{"formula": "Cd3Be2Se4Te", "sg": "Imm2, no. 44", "xc": "DFT-HSE06", "theoretical direct gap Eg,dir [eV]": 1.598, "directionally averaged hole effective mass (harmonic mean) [m₀]": 0.526}
{"formula": "Sc4In3N7", "sg": "I4/mmm", "case": "+1% biaxial strain in the (001) plane", "xc": "DFT-PBEsol", "theoretical direct gap Eg,dir [eV]": 0.515}